LaIr2Zn2 (P4/mmm)
functional: r2SCAN meta-GGA
density: 11.49 g/cm³
energy above competing phases: 40 meV/atom
cohesive energy: 4.78 eV/atom
states at Fermi level: 0.46 per eV per atom

Ca$_{6}$ZrO$_{8}$ (Fm-3m, cubic), temp. 300 K
functional: r2SCAN meta-GGA
median free path (heat carriers): 64 nm
median speed (heat carriers): 4.3 km/s
median lifetime (heat carriers): 12 ps

Cs$_{3}$SbF$_{8}$ (P6$_{3}$mc, hexagonal)
functional: r2SCAN meta-GGA
mean Bader charge (Cs): 0.93 e
mean Bader charge (Sb): 3.37 e
mean Bader charge (F): -0.77 e

Cd2GeSiP4 (I-4), interstitial H
functional: r2SCAN with HSE06 band edges
transition level above valence band (+1/-1): 1.33 eV
transition level below conduction band (+1/-1): 0.76 eV

AlTi4Te8 (F-43m)
functional: r2SCAN+rVV10
energy above hull: 7 meV/atom
cohesive energy: 4.13 eV/atom
density: 5.76 g/cm³
formation energy with spin-orbit coupling: -0.784 eV/atom

KSrBiCl$_{6}$ (P-31c, trigonal)
functional: r2SCAN+rVV10
volume: 32.6 Å³/atom

RaSrNI (R-3m), (01-18) surface
functional: r2SCAN+rVV10
surface energy: 0.35 J/m2

K2P (R-3m)
functional: r2SCAN+rVV10
energy above hull: 30 meV/atom
cohesive energy: 2.21 eV/atom
density: 1.99 g/cm³

AlP3O9 (Cc)
functional: r2SCAN meta-GGA
elastic constant (C46): -0.3 GPa

Sr8BiSb5 (I-4)
functional: r2SCAN+rVV10
mean Bader basin volume (Sr): 21.5 Å³
mean Bader basin volume (Bi): 55.0 Å³
mean Bader basin volume (Sb): 53.7 Å³

Sc3Si5 (Fdd2)
functional: r2SCAN meta-GGA
resistivity at 300 K (a): 40 μΩ cm
resistivity at 300 K (b): 28 μΩ cm
resistivity at 300 K (c): 52 μΩ cm

Ag$_{2}$CdSiTe$_{2}$Se$_{2}$ (Fmm2, orthorhombic)
functional: r2SCAN+rVV10
bulk over shear modulus: 3.88
longitudinal sound speed: 3.48 km/s
transverse sound speed: 1.53 km/s
mean sound speed: 1.72 km/s
Debye temperature: 169 K
minimum lattice thermal conductivity: 0.39 W/(m K)